- Hf4C2N in C2/m: DFT-r2SCAN average volume per atom 13.9 Å³ per atom
- Ga3InLa4 in R-3m: DFT-r2SCAN mean Bader atomic volume of lanthanum 25.2 Å3, mean Bader atomic volume of indium 32.9 Å3, mean Bader atomic volume of gallium 29.7 Å3
- InCdTi10 in C2/m, -3% uniaxial strain along [100], other dimensions held: HSE12 calculated energy band gap 0.00 eV
- La5PTe4 in I4/mmm: r2SCAN+rVV10 Re(ε) at 633 nm 3.2, Im(ε) at 633 nm 2.7
- Tc2Na3O6 in C2/m: DFT-HSE06 calculated minimum direct band gap 0.69 eV
- RbAu3Te2 in P-3m1: PBEsol+D3(BJ) (remark: doubtful: it relaxed to a cell whose proportions differ from the given one's by over 8%) lowest zone-centre optic mode frequency (negative when imaginary) 25.53 cm^-1
- LaCaSrSbO6 in P-1: DFT-r2SCAN E_form -2.84 eV per atom
- MnB2O4 in C2/c: r2SCAN+U electron effective mass 11.00 m_e